Calculated properties

| compound | symmetry | case | theory | remark | result |
|---|---|---|---|---|---|
| Li3BrICl | Cc, #9 | - | r2SCAN+D3(BJ) | - | CBM effective mass 0.42 m_e |
| ZrOS (zirconium oxide sulfide) | P2_13, #198 | nitrogen at the sulfur position (NS), in the growth regime where the defect forms most readily | r2SCAN with HSE06 band edges | - | energy of formation for net charge +1 with the electron chemical potential at the VBM 2.04 eV; energy of formation for net charge 0 with the electron chemical potential at the VBM 3.22 eV; energy of formation for net charge -1 with the electron chemical potential at the VBM 4.04 eV |
| SrLaAg3 | Cmcm, #63 | - | r2SCAN | - | magnetic moment at the La site 0.16 μB |
| V2CoNiIr2Al2 | P-4m2, #115 | - | r2SCAN | - | mean interband ε″ (800–2500 nm) 27 |
| Na2TlCeI6 | R3, #146 | - | r2SCAN+U | - | magnitude of the Ce spin magnetic moment with spin-orbit coupling 1.02 μB; total spin moment (SOC included) 0.99 μB per formula unit |
| NaNiUS4 | P2_1/m, #11 | - | r2SCAN | - | magnitude of the Ni spin magnetic moment with spin-orbit coupling 1.00 μB; magnitude of the U spin magnetic moment with spin-orbit coupling 1.43 μB |
| CaBeSiO4 | Cm | - | r2SCAN | - | CBM effective mass 0.56 m_e |
| banalsite (Na2BaAl4Si4O16) | Iba2, #45 | at T = 300 K | r2SCAN | - | lattice thermal conductivity 2.7 W/mK; isotope-pure lattice thermal conductivity (LTC) 2.7 W/mK; lattice thermal conductivity of a polycrystal with 100 nm grains 2.3 W/mK; lattice thermal diffusivity 1.3 mm²/s; CV/V 2.06 MJ/(m³ K); mode-heat-capacity-weighted average anharmonic linewidth as a percentage of frequency 2.1 |
| K6Hg2O | Fm-3m, #225 | - | r2SCAN | - | unscreened free-electron (Drude) plasma energy 2.28 eV; lowest plasmon excitation energy 2.64 eV; transparency bandwidth above the plasmon resonance 0.21 eV; localised surface plasmon Q factor (−ε1/ε2) for 633 nm light 2.2; solar-weighted absorptance of an optically thick sample 46 %; fraction of daylight transmitted by a 10-nm-thick film 86 % |
| NaBaAlWO6 | P4/nmm, #129 | - | a learned potential, on a structure that the potential relaxed and DFT didn't | - | equilibrium volume V0 from ML force field relaxation only (no DFT relaxation) 11.45 Å³/atom; formation energy from a machine-learning potential on its own relaxed structure without DFT relaxation -2.820 eV atom⁻¹; ML-potential decomposition energy (negative if stable, structure relaxed by the potential and not by DFT) 69 meV/atom |
| CaMg3Rh4 | P4/mmm, #123 | - | r2SCAN | - | K0 108 GPa |
| V2O5 (divanadium pentoxide) | Fdd2, #43 | - | r2SCAN | signs depend on the cell's orientation | EO coefficient r42 -4.83 pm/V; EO coefficient r33 -4.19 pm/V; EO coefficient r51 -3.81 pm/V; EO coefficient r23 -1.56 pm/V; EO coefficient r13 -0.98 pm/V |